Computed values

ordered GaSi0.75Ge0.25Te (Cm) | r2SCAN+rVV10 | unit cell volume 644.5 Å³ | number of atoms in the cell 24
Pt3Pd4Ni (I4/mmm) | r2SCAN | unit cell volume (16 atoms) 234.4 Å³
W2LaSi2C (P4/mmm) | HSE06 | unit cell volume 97.14 Å³ | number of formula units Z 1 | volume per atom 16.19 Å³
Al2Pd6Si (P-62m) | r2SCAN | unit cell volume 129.7 Å³ | number of formula units Z 1